## Hf2Zr2S4TeSe3 in P1
GGA-PBEsol results
unit cell volume: 370.1 Å³
number of formula units Z: 1

## SnGeTi2O8 in P3
MACE-MPA-0 (machine-learned potential) results
unit cell volume (12 atoms): 275.4 Å³

## orthorhombic Cu2SnS2Se in Imm2
r²SCAN results
unit cell volume (Z = 2): 252.1 Å³

## tetragonal Pd5GaAs in P4/mmm
r²SCAN results
conventional cell volume: 107.9 Å³
number of formula units Z: 1
volume per atom: 15.41 Å³

## monoclinic KRbLaSbSe4 in P2/m
r2SCAN+SOC results
volume of the conventional unit cell: 256.4 Å³
number of atoms in the cell: 8
volume per atom: 32.04 Å³

## cubic MnCo15 in Pm-3m
GGA-PBEsol results
unit-cell volume (16 atoms): 170.5 Å³
volume per atom: 10.66 Å³

## orthorhombic Na2Pb2(CO3)3 in Amm2
r²SCAN results
unit-cell volume (Z = 2): 450.6 Å³
volume per atom: 14.08 Å³

## wurtzite indium(III) arsenide in P6_3mc
r2SCAN+D4 results
volume of the conventional unit cell (4 atoms): 112.8 Å³

## orthorhombic Cd3S2Se in Imm2
HSE results
unit cell volume: 319.2 Å³
number of formula units Z: 2

## cubic ScZnCoGa in F-43m
vdW-DF3-opt1 results
unit-cell volume: 224.8 Å³
number of atoms in the cell: 16

## cubic LaVO3 (lanthanum vanadite) in Pm-3m
SevenNet-l3i5 (machine-learned potential) results
unit cell volume: 62.10 Å³
number of formula units Z: 1

## tetragonal YMg8Pd4 in I4/mmm
r²SCAN results
conventional cell volume: 491.9 Å³
number of atoms in the cell: 26
volume per atom: 18.92 Å³

## Pb2SnSe2Te in Imm2
PET-OMat-S (machine-learned potential) results
conventional cell volume: 374.7 Å³
number of atoms in the cell: 12

## trigonal YCuSe2 in P3m1
r²SCAN results
cell volume V: 92.36 Å³
number of formula units Z: 1
volume per atom: 23.09 Å³

## trigonal SnSbTe in P-3m1
r2SCAN+rVV10 results
unit-cell volume: 183.7 Å³
number of atoms in the cell: 6

## orthorhombic Al4Se4TeS in Pmm2
CHGNet 0.3.0 (machine-learned potential) results
unit-cell volume: 562.4 Å³
number of atoms in the cell: 20
volume per atom: 28.12 Å³